Calculated properties

Crystal  Symmetry  Method  Result
LiCuSbO4  Imma, #74  r2SCAN+U  nearest-neighbour Sb–O distance 1.98 angstrom; nearest-neighbour Cu–O distance 1.99 angstrom; nearest-neighbour Li–O distance 2.02 angstrom
BaCu2GeSeS3  P1  r2SCAN meta-GGA  nearest-neighbour Cu–S distance 2.17 angstrom; nearest-neighbour Ge–S distance 2.23 angstrom; nearest-neighbour Cu–Se distance 2.30 angstrom; nearest-neighbour Ba–S distance 3.28 angstrom
CaPtGa5  P4/mmm  r2SCAN meta-GGA  nearest-neighbour Pt–Ga distance 2.58 angstrom; nearest-neighbour Ga–Ga distance 2.75 angstrom; nearest-neighbour Ca–Ga distance 2.98 angstrom
LiBC4N4  P-43m  r2SCAN meta-GGA  nearest-neighbour C–N distance 1.15 angstrom; nearest-neighbour B–C distance 1.58 angstrom; nearest-neighbour Li–N distance 2.02 angstrom